Simulation summary

[r²SCAN and r²SCAN+rVV10] Cd1 In1 P1 S1 (space group R3m, #160) (remark: signs depend on the cell's orientation): electro-optical coefficient r33 = -3.09 pm/V, electro-optical coefficient r22 = 2.02 pm/V, electro-optical coefficient r51 = 1.56 pm/V, electro-optical coefficient r13 = 1.41 pm/V